DFT results

rhombohedral FePd2Ag (space group R-3m) by r2SCAN -> unit cell volume (hexagonal axes) 179.0 Å³, number of formula units Z 3, volume per atom 14.92 Å³
cubic Sc2InAl (space group Fm-3m) by r2SCAN -> cell volume 332.8 Å³, number of formula units Z 4, volume per atom 20.80 Å³
cubic Mg4Te3Se (space group Pm-3m) by PET-MAD-S 1.6 (machine-learned potential) -> volume of the unit cell 199.7 Å³, number of formula units Z 1, volume per atom 24.96 Å³
triclinic TlCdInI3Br3 (space group P1) by PBEsol -> unit cell volume 330.1 Å³, number of formula units Z 1
tetragonal La2Zr3Ru2SnTe (space group P4/nmm) by r2SCAN -> volume of the conventional unit cell (Z = 2) 453.6 Å³
antiperovskite Sc3BPb by PBEsol -> unit-cell volume (5 atoms) 99.30 Å³
cubic Sc2PtSn (space group Fm-3m) by r2SCAN+rVV10 -> unit cell volume 317.8 Å³, number of atoms in the cell 16
ZrZn3 (space group Pm-3m) by WC -> unit cell volume (4 atoms) 64.03 Å³, volume per atom 16.01 Å³
hexagonal LuAuGe (space group P6_3mc) by PBE -> volume of the conventional unit cell (6 atoms) 122.8 Å³
orthorhombic Pd6CuAl2 (space group Fmmm) by r2SCAN+rVV10 -> unit cell volume 502.0 Å³, number of atoms in the cell 36, volume per atom 13.94 Å³
orthorhombic Pb3HfTi2O9 (space group Cmmm) by PBEsol -> cell volume V 381.9 Å³, number of formula units Z 2, volume per atom 12.73 Å³
Cs2SiTe4 (space group P-1) by PBE -> volume of the conventional unit cell 660.5 Å³, number of atoms in the cell 14
RaSrBr4 (space group R-3m) by HSE06 -> conventional cell volume (hexagonal axes) 675.9 Å³, number of formula units Z 3
Sc3O5 (space group P1) by r2SCAN -> cell volume V 964.8 Å³, number of atoms in the cell 80
rhombohedral Ni2Bi2S3Se3 (space group R3) by r2SCAN+rVV10 -> unit cell volume (hexagonal axes) 656.2 Å³, number of formula units Z 3, volume per atom 21.87 Å³
monoclinic CsLuCuTe3 (space group P2_1/m) by r2SCAN+rVV10 -> unit cell volume (12 atoms) 413.4 Å³, volume per atom 34.45 Å³
rocksalt AgCl by PBE0 -> unit-cell volume (Z = 4) 175.7 Å³, volume per atom 21.96 Å³
BaCuAl3 (space group I4mm) by PET-OMat-S (machine-learned potential) -> cell volume (Z = 2) 222.0 Å³
Ce2ZrSe6 (space group P-3m1) by SevenNet-0 (machine-learned potential) (remark: doubtful: it relaxed to a cell whose proportions differ from the given one's by over 8%) -> cell volume 237.5 Å³, number of formula units Z 1
tetragonal Pt2AuCu3 (space group P4/mmm) by PBEsol -> cell volume V (Z = 1) 80.84 Å³
LiNbO3-type NiTiO3 by PET-OMat-S (machine-learned potential) -> conventional cell volume (hexagonal axes) 311.6 Å³, number of atoms in the cell 30
monoclinic Fe3Li3Se4 (space group Cm) by PBEsol -> volume of the conventional unit cell (Z = 2) 350.8 Å³, volume per atom 17.54 Å³
hexagonal SrSn5 (space group P6/mmm) by PET-OMAD-S (machine-learned potential) -> unit cell volume 165.8 Å³, number of formula units Z 1
rhombohedral In3Al2P2Sb3 (space group R3m) by PET-OMAD-S (machine-learned potential) -> conventional cell volume (hexagonal axes, 30 atoms) 853.5 Å³